Simulation summary

Crystal & Symmetry & System & Theory & Remark & Result \\
\hline
wolframite-type scandium tantalate & P2/c & scandium-site zirconium, in the growth that favours it most & r²SCAN with HSE06 band edges & - & E$_{form}$ at the VBM (q = +1) -4.30 eV; E$_{form}$ at the VBM (q = 0) 0.77 eV; E$_{form}$ at the VBM (q = -1) 6.38 eV \\
wurtz-stannite Li$_{2}$CdSiS$_{4}$ & - & sulfur-site nitrogen, site 2a at 0 0.69 0.34, in the growth that favours it most & r²SCAN with HSE06 band edges & further charges may be stable & E$_{form}$ at the VBM (q = +2) 2.08 eV; E$_{form}$ at the VBM (q = +1) 2.61 eV; E$_{form}$ at the VBM (q = 0) 3.03 eV; E$_{form}$ at the VBM (q = -1) 4.30 eV \\
Ag2ZnSnTe4 & I-4 & Sb on Sn's site, in the growth that favours it most & r²SCAN+rVV10 with HSE06 band edges & - & E$_{form}$ at the VBM (q = +1) 0.43 eV; E$_{form}$ at the VBM (q = 0) 0.77 eV; E$_{form}$ at the VBM (q = -1) 1.57 eV \\
CaAu$_{2}$O$_{4}$ & I4$_{1}$/a & oxygen-site chlorine, in equilibrium with the phases into which the crystal would decompose & r²SCAN with HSE06 band edges & - & E$_{form}$ at the VBM (q = +1) 0.47 eV; E$_{form}$ at the VBM (q = 0) 2.97 eV; E$_{form}$ at the VBM (q = -1) 5.86 eV \\
BaB$_{2}$Se$_{4}$ & Cccm & selenium-site bromine, site 8l at 0.25 0.89 0, in the growth that favours it most & r²SCAN+rVV10 with HSE06 band edges & - & E$_{form}$ at the VBM (q = +1) 0.51 eV; E$_{form}$ at the VBM (q = 0) 2.50 eV; E$_{form}$ at the VBM (q = -1) 5.52 eV \\
TmMoO4F & C2/m & Dy on Tm's site, in the growth that favours it most & r²SCAN with HSE06 band edges & - & E$_{form}$ at the VBM (q = 0) 0.09 eV \\
Mg$_{8}$B$_{5}$N$_{10}$I & Imma & nitrogen-on-boron antisite, site 8h at 0 0.04 0.65, in the growth that favours it most & r²SCAN with HSE06 band edges & further charges may be stable & E$_{form}$ at the VBM (q = +2) 0.26 eV; E$_{form}$ at the VBM (q = +1) 1.96 eV; E$_{form}$ at the VBM (q = 0) 3.97 eV \\
Zr$_{2}$N$_{2}$Se & P6$_{3}$/mmc & nitrogen-site carbon, in the growth that favours it most & r²SCAN with HSE06 band edges & - & E$_{form}$ at the VBM (q = +3) 1.57 eV; E$_{form}$ at the VBM (q = +2) 1.63 eV; E$_{form}$ at the VBM (q = 0) 1.88 eV; E$_{form}$ at the VBM (q = -1) 2.15 eV \\
Ag2SnSe3 & Imm2 & Sn on Se's site, site 2b at 0 0.5 0.27, in the growth that favours it most & r²SCAN+rVV10 with HSE06 band edges & - & E$_{form}$ at the VBM (q = +1) 2.23 eV; E$_{form}$ at the VBM (q = 0) 1.84 eV; E$_{form}$ at the VBM (q = -1) 2.45 eV; E$_{form}$ at the VBM (q = -2) 2.93 eV \\
double perovskite La$_{2}$MgGeO$_{6}$ & - & lanthanum-on-magnesium antisite, in the growth that favours it most & r²SCAN with HSE06 band edges & - & E$_{form}$ at the VBM (q = +1) 0.79 eV \\
Sr3Al3Ge2SbO14 & P321 & Mg on Al's site, in the growth that favours it most & r²SCAN with HSE06 band edges & further charges may be stable & E$_{form}$ at the VBM (q = 0) 1.53 eV; E$_{form}$ at the VBM (q = -1) 3.31 eV \\
Al$_{2}$SbAs & I$\bar{4}$2d & missing antimony atom, in the growth that favours it most & r²SCAN+rVV10 with HSE06 band edges & further charges may be stable & E$_{form}$ at the VBM (q = +3) 2.33 eV; E$_{form}$ at the VBM (q = +2) 2.44 eV; E$_{form}$ at the VBM (q = +1) 2.49 eV; E$_{form}$ at the VBM (q = 0) 3.47 eV; E$_{form}$ at the VBM (q = -1) 4.38 eV; E$_{form}$ at the VBM (q = -2) 6.10 eV \\
Ba4MgSi2N6 & Fddd & N vacancy, site 32h at 0.09 0.37 0.44, in the growth that favours it most & r²SCAN with HSE06 band edges & further charges may be stable & E$_{form}$ at the VBM (q = +3) -1.94 eV; E$_{form}$ at the VBM (q = +2) -1.58 eV; E$_{form}$ at the VBM (q = +1) -0.65 eV \\
Lu$_{3}$B$_{5}$O$_{12}$ & Pmna & boron-site germanium, site 4h at 0 0.46 0.15, in the growth that favours it most & r²SCAN with HSE06 band edges & further charges may be stable & E$_{form}$ at the VBM (q = 0) 3.53 eV; E$_{form}$ at the VBM (q = -1) 7.98 eV \\
hexagonal-diamond germanium & P6$_{3}$/mmc & substitutional aluminum atom, in the growth that favours it most & r²SCAN with HSE06 band edges & - & E$_{form}$ at the VBM (q = 0) 0.10 eV; E$_{form}$ at the VBM (q = -1) 0.12 eV \\
Pb$_{6}$B$_{10}$O$_{21}$ & P$\bar{1}$ & oxygen-site nitrogen, site 2i at 0.26 0.68 0.89, in the growth that favours it most & r²SCAN with HSE06 band edges & further charges may be stable & E$_{form}$ at the VBM (q = 0) 3.02 eV; E$_{form}$ at the VBM (q = -1) 4.79 eV \\
sinoite (disilicon dinitride oxide) & - & silicon-site ruthenium, in the growth that favours it most & r²SCAN with HSE06 band edges & - & E$_{form}$ at the VBM (q = -4) 25.80 eV \\
double perovskite barium indium tantalate & - & hydrogen at an interstitial site, in the growth that favours it most & r²SCAN with HSE06 band edges & further charges may be stable & E$_{form}$ at the VBM (q = +1) -1.39 eV; E$_{form}$ at the VBM (q = -1) 6.76 eV \\
strontium hafnate (SrHfO$_{3}$) & Pnma & missing hafnium atom, in the growth that favours it most & r²SCAN with HSE06 band edges & further charges may be stable & E$_{form}$ at the VBM (q = +3) 3.32 eV; E$_{form}$ at the VBM (q = +2) 4.58 eV; E$_{form}$ at the VBM (q = +1) 5.80 eV; E$_{form}$ at the VBM (q = 0) 7.01 eV; E$_{form}$ at the VBM (q = -1) 8.92 eV \\
Mg$_{2}$SnSiP$_{4}$ & I$\bar{4}$ & magnesium-site lithium, site 2c at 0 0.5 0.25, in the growth that favours it most & r²SCAN with HSE06 band edges & further charges may be stable & E$_{form}$ at the VBM (q = 0) 1.31 eV; E$_{form}$ at the VBM (q = -1) 1.82 eV \\
Ba$_{2}$GeP$_{2}$ & P2$_{1}$/c & phosphorus-site silicon, site 4e at 0.24 0.1 0.67, in the growth that favours it most & r²SCAN+rVV10 with HSE06 band edges & - & E$_{form}$ at the VBM (q = +1) 1.53 eV; E$_{form}$ at the VBM (q = 0) 1.65 eV; E$_{form}$ at the VBM (q = -1) 2.14 eV \\
beta-Ga2Se3 & Cc & N on Se's site, site 4a at 0.16 0.08 0.38, in the growth that favours it most & r²SCAN with HSE06 band edges & further charges may be stable & E$_{form}$ at the VBM (q = 0) 2.55 eV; E$_{form}$ at the VBM (q = -1) 2.84 eV \\
LaAgOTe & P4/nmm & oxygen-on-tellurium antisite, in the growth that favours it most & r²SCAN with HSE06 band edges & - & E$_{form}$ at the VBM (q = 0) 1.97 eV; E$_{form}$ at the VBM (q = -1) 3.05 eV; E$_{form}$ at the VBM (q = -2) 3.58 eV; E$_{form}$ at the VBM (q = -3) 5.78 eV; E$_{form}$ at the VBM (q = -4) 8.02 eV \\
Sr$_{2}$(CN$_{2}$)Cl$_{2}$ & C2/m & missing nitrogen atom, in the growth that favours it most & r²SCAN with HSE06 band edges & - & E$_{form}$ at the VBM (q = +1) -2.21 eV; E$_{form}$ at the VBM (q = 0) 1.89 eV; E$_{form}$ at the VBM (q = -1) 6.62 eV; E$_{form}$ at the VBM (q = -2) 11.99 eV; E$_{form}$ at the VBM (q = -3) 17.64 eV \\
scheelite-type potassium pertechnetate & I4$_{1}$/a & oxygen-site nitrogen, in the growth that favours it most & r²SCAN with HSE06 band edges & - & E$_{form}$ at the VBM (q = +1) 1.35 eV; E$_{form}$ at the VBM (q = 0) 3.22 eV; E$_{form}$ at the VBM (q = -1) 6.62 eV \\
HfS2 & Fd-3m & Al on Hf's site, in the growth that favours it most & r²SCAN with HSE06 band edges & - & E$_{form}$ at the VBM (q = +1) 1.10 eV; E$_{form}$ at the VBM (q = -1) 1.73 eV \\
Al$_{7}$BN$_{8}$ & Cm & aluminum-site chromium, site 4b at 0.34 0.24 0.17, in the growth that favours it most & r²SCAN with HSE06 band edges & - & E$_{form}$ at the VBM (q = +3) -3.38 eV; E$_{form}$ at the VBM (q = +2) -2.62 eV; E$_{form}$ at the VBM (q = 0) 1.46 eV; E$_{form}$ at the VBM (q = -1) 5.08 eV; E$_{form}$ at the VBM (q = -2) 9.66 eV \\
tetragonal strontium magnesium tungstate & - & missing strontium atom, in the growth that favours it most & r²SCAN with HSE06 band edges & further charges may be stable & E$_{form}$ at the VBM (q = +2) 2.52 eV; E$_{form}$ at the VBM (q = 0) 4.21 eV; E$_{form}$ at the VBM (q = -1) 4.58 eV; E$_{form}$ at the VBM (q = -2) 5.71 eV \\
barium magnesium niobate (Ba$_{3}$MgNb$_{2}$O$_{9}$) & P$\bar{3}$m1 & missing oxygen atom, site 6i at 0.17 0.83 0.67, in the growth that favours it most & r²SCAN with HSE06 band edges & further charges may be stable & E$_{form}$ at the VBM (q = +2) -6.11 eV; E$_{form}$ at the VBM (q = +1) -2.60 eV; E$_{form}$ at the VBM (q = 0) 1.34 eV \\
α-silicon nitride & - & lithium at an interstitial site, in the growth that favours it most & r²SCAN with HSE06 band edges & further charges may be stable & E$_{form}$ at the VBM (q = +1) -2.34 eV \\
Bi14O16(SeO4)5 & C2 & Bi vacancy, site 4c at 0.24 0 0.82, in equilibrium with the phases into which the crystal would decompose & r²SCAN with HSE06 band edges & - & E$_{form}$ at the VBM (q = +1) -0.20 eV; E$_{form}$ at the VBM (q = 0) 1.55 eV; E$_{form}$ at the VBM (q = -1) 3.43 eV; E$_{form}$ at the VBM (q = -2) 5.15 eV; E$_{form}$ at the VBM (q = -3) 6.35 eV \\
Ge$_{4}$Se$_{9}$ & Pca2$_{1}$ & selenium-site iodine, site 4a at 0.15 0.3 0.09, in the growth that favours it most & r²SCAN+rVV10 with HSE06 band edges & - & E$_{form}$ at the VBM (q = +1) 0.93 eV; E$_{form}$ at the VBM (q = 0) 2.11 eV; E$_{form}$ at the VBM (q = -1) 3.43 eV \\